Task: estimate the r2SCAN result for Er₂Zn₁₇ (No. 166).
Answer: interband part of Im ε(ω) at a photon energy of 0.5 eV 95, interband part of Im ε(ω) at a photon energy of 0.75 eV 69, interband part of Im ε(ω) at a photon energy of 1 eV 43, interband part of Im ε(ω) at a photon energy of 1.25 eV 30, interband part of Im ε(ω) at a photon energy of 1.5 eV 29 and interband part of Im ε(ω) at a photon energy of 2 eV 27

Q: What does r2SCAN give for Ba₃ScIn₄ (No. 123)?
A: The interband part of Im ε(ω) at a photon energy of 0.5 eV is 59, the interband part of Im ε(ω) at a photon energy of 0.75 eV is 34, the interband part of Im ε(ω) at a photon energy of 1 eV is 26, the interband part of Im ε(ω) at a photon energy of 1.25 eV is 20, the interband part of Im ε(ω) at a photon energy of 1.5 eV is 21 and the interband part of Im ε(ω) at a photon energy of 2 eV is 12.

Q: What does r2SCAN give for ErFe₂B₂ (No. 139)?
A: The interband part of Im ε(ω) at a photon energy of 0.5 eV is 30, the interband part of Im ε(ω) at a photon energy of 0.75 eV is 30, the interband part of Im ε(ω) at a photon energy of 1 eV is 27, the interband part of Im ε(ω) at a photon energy of 1.25 eV is 28, the interband part of Im ε(ω) at a photon energy of 1.5 eV is 24 and the interband part of Im ε(ω) at a photon energy of 2 eV is 21.

Task: estimate the r2SCAN result for CaZr₄Ru₅ (No. 123).
Answer: interband part of Im ε(ω) at a photon energy of 0.5 eV 45, interband part of Im ε(ω) at a photon energy of 0.75 eV 29, interband part of Im ε(ω) at a photon energy of 1 eV 21, interband part of Im ε(ω) at a photon energy of 1.25 eV 26, interband part of Im ε(ω) at a photon energy of 1.5 eV 27 and interband part of Im ε(ω) at a photon energy of 2 eV 17

Task: estimate the r2SCAN result for YScAuZn (No. 216).
Answer: interband part of Im ε(ω) at a photon energy of 3 eV 10 and interband part of Im ε(ω) at a photon energy of 5 eV 7.8

Task: estimate the r2SCAN result for Au₃SiBi (No. 31).
Answer: interband part of Im ε(ω) at a photon energy of 3 eV 14 and interband part of Im ε(ω) at a photon energy of 5 eV 5.7

Q: What does r2SCAN give for BaRuAl4 (Pmma)?
A: The interband part of Im ε(ω) at a photon energy of 0.5 eV is 41, the interband part of Im ε(ω) at a photon energy of 0.75 eV is 26, the interband part of Im ε(ω) at a photon energy of 1 eV is 22, the interband part of Im ε(ω) at a photon energy of 1.25 eV is 18, the interband part of Im ε(ω) at a photon energy of 1.5 eV is 13 and the interband part of Im ε(ω) at a photon energy of 2 eV is 13.

Q: What does r²SCAN+rVV10 give for Ba₂In₃Bi₂ (No. 12)?
A: The interband part of Im ε(ω) at a photon energy of 3 eV is 14 and the interband part of Im ε(ω) at a photon energy of 5 eV is 5.8.